Computed values

## CdPtSn intermetallic in F-43m
DFT-r2SCAN results
unit cell volume: 260.4 Å³
number of atoms in the cell: 12